DFT results

Ca3Dy2UN6 in C2/m; r2SCAN meta-GGA; density-of-states mass of conduction electrons: 6.1 m₀; effective density of states in the conduction band at room temperature: 3.8e+20 per cm³; energy separation to the next conduction band: 0.30 eV
Li2MgMnF6 in R3; r2SCAN+U; density-of-states mass of conduction electrons: 0.38 m₀; effective density of states in the conduction band at room temperature: 5.9e+18 per cm³; energy separation to the next conduction band of the same spin: 4.57 eV; separation between the spin-up and spin-down conduction band minima: 0.61 eV; valence-band hole effective mass: 32 m₀; hole DOS effective mass: 24 m₀
PbC4N6 in Pnma; r2SCAN meta-GGA; density-of-states mass of conduction electrons: 8.6 m₀; effective density of states in the conduction band at room temperature: 6.4e+20 per cm³; energy separation to the next conduction band: 0.00 eV; valence-band hole effective mass: 1.7 m₀; hole DOS effective mass: 5.2 m₀; NV (300 K): 3e+20 per cm³
hausmannite (Mn3O4); r2SCAN+U; density-of-states mass of conduction electrons: 2.5 m₀; effective density of states in the conduction band at room temperature: 9.8e+19 per cm³; energy separation to the next conduction band of the same spin: 0.06 eV; valence-band hole effective mass: 3.3 m₀; hole DOS effective mass: 7.4 m₀; NV (300 K): 5.1e+20 per cm³
ordered Hg0.5Zn0.5S in P-4m2; r2SCAN meta-GGA; density-of-states mass of conduction electrons: 0.12 m₀; effective density of states in the conduction band at room temperature: 1e+18 per cm³; energy separation to the next conduction band: 3.00 eV; valence-band hole effective mass: 0.65 m₀; hole DOS effective mass: 1.3 m₀; NV (300 K): 3.6e+19 per cm³
Cs3Bi2ScS6 in C2/m; r2SCAN+rVV10; density-of-states mass of conduction electrons: 0.76 m₀; effective density of states in the conduction band at room temperature: 1.7e+19 per cm³; energy separation to the next conduction band: 0.62 eV; valence-band hole effective mass: 0.88 m₀; hole DOS effective mass: 3.2 m₀; NV (300 K): 1.4e+20 per cm³
Cd3V2O8 in Cmce; r2SCAN meta-GGA; density-of-states mass of conduction electrons: 4.2 m₀; effective density of states in the conduction band at room temperature: 2.2e+20 per cm³; energy separation to the next conduction band: 0.04 eV; valence-band hole effective mass: 1.9 m₀; hole DOS effective mass: 1.9 m₀; NV (300 K): 6.7e+19 per cm³
C17H17BrClNO3 in P-1; r2SCAN+rVV10; density-of-states mass of conduction electrons: 2.7 m₀; effective density of states in the conduction band at room temperature: 1.1e+20 per cm³; energy separation to the next conduction band: 0.25 eV; valence-band hole effective mass: 30 m₀; hole DOS effective mass: 12 m₀; NV (300 K): 1e+21 per cm³
NbRuCuSn in F-43m; r2SCAN meta-GGA; density-of-states mass of conduction electrons: 0.87 m₀; effective density of states in the conduction band at room temperature: 2e+19 per cm³; energy separation to the next conduction band: 0.36 eV; valence-band hole effective mass: 0.87 m₀; hole DOS effective mass: 3.4 m₀; NV (300 K): 1.6e+20 per cm³
La2HgS4 in C2/m; r2SCAN+rVV10; density-of-states mass of conduction electrons: 1.6 m₀; effective density of states in the conduction band at room temperature: 5.2e+19 per cm³; energy separation to the next conduction band: 0.68 eV; valence-band hole effective mass: 2.3 m₀; hole DOS effective mass: 5.4 m₀; NV (300 K): 3.2e+20 per cm³
NaGdCl4 in P-1; r2SCAN+rVV10; density-of-states mass of conduction electrons: 41 m₀; effective density of states in the conduction band at room temperature: 6.5e+21 per cm³; energy separation to the next conduction band of the same spin: 0.02 eV; valence-band hole effective mass: 5.2 m₀; hole DOS effective mass: 6.0 m₀; NV (300 K): 3.7e+20 per cm³
Fr2MnS2 in Ibam; r2SCAN+rVV10; density-of-states mass of conduction electrons: 0.29 m₀; effective density of states in the conduction band at room temperature: 4e+18 per cm³; energy separation to the next conduction band of the same spin: 0.34 eV; valence-band hole effective mass: 7.3 m₀; hole DOS effective mass: 12 m₀; NV (300 K): 1e+21 per cm³
CsTiCl3 in C2/m; r2SCAN+U+rVV10; density-of-states mass of conduction electrons: 6.9 m₀; effective density of states in the conduction band at room temperature: 4.6e+20 per cm³; energy separation to the next conduction band of the same spin: 0.00 eV; valence-band hole effective mass: 28 m₀; hole DOS effective mass: 10 m₀; NV (300 K): 8.5e+20 per cm³
K3Ba2NpS6 in C2/m; r2SCAN+rVV10; density-of-states mass of conduction electrons: 8.5 m₀; effective density of states in the conduction band at room temperature: 6.3e+20 per cm³; energy separation to the next conduction band of the same spin: 0.00 eV; valence-band hole effective mass: 11 m₀; hole DOS effective mass: 8.4 m₀; NV (300 K): 6.2e+20 per cm³
Sr4As2Se in Fd-3m; r2SCAN+rVV10; density-of-states mass of conduction electrons: 0.35 m₀; effective density of states in the conduction band at room temperature: 5.2e+18 per cm³; energy separation to the next conduction band: 1.07 eV; valence-band hole effective mass: 4.0 m₀; hole DOS effective mass: 15 m₀; NV (300 K): 1.4e+21 per cm³
RuBr4 in P2/m; r2SCAN+rVV10; density-of-states mass of conduction electrons: 10 m₀; effective density of states in the conduction band at room temperature: 8.2e+20 per cm³; energy separation to the next conduction band of the same spin: 0.00 eV; valence-band hole effective mass: 4.9 m₀; hole DOS effective mass: 9.1 m₀; NV (300 K): 6.9e+20 per cm³